DFT results

compound	symmetry	case	theory	remark	maximum S²σ/τ at 300 K [×10¹⁰ W/(m K² s)]	maximum S²σ/τ at 600 K [×10¹⁰ W/(m K² s)]	maximum S²σ/τ at 900 K [×10¹⁰ W/(m K² s)]
In6PtGe2O9	Fm-3m	mobile electrons	r2SCAN + SOC	-	8.2	24	42
strontium thioaluminate	Cccm	mobile holes (h⁺)	HSE06 + SOC	-	20	38	49
AlCdSbSe	R3m	mobile electrons	r2SCAN + SOC	The undoped crystal's own electrons and holes change the coefficient by 10 μV/K or more up to 10¹⁸ per cm³ at 900 K, and the second set's often at heavier doping and lower temperature too. Those values hang on the gap, and on giving electrons and holes the same relaxation time. r2SCAN usually makes a gap too narrow. HSE06 gives these bands a gap of 1.06 eV	1.4	4.0	7.2
YBi(AsO4)2	I-4m2	electrons	r2SCAN + SOC	-	8.0	19	31
SnBa3O	Imma	mobile electrons	HSE06 + SOC	-	6.2	19	38
magnesium metaniobate	P42/mnm	mobile electrons	HSE06 + SOC	-	15	30	43
CdZn4Se4S	Imm2	electrons	HSE06 + SOC	-	1.5	4.1	7.4
Fe3Mg4Ca4H22	P-43m	mobile electrons	HSE06 + SOC	-	12	38	63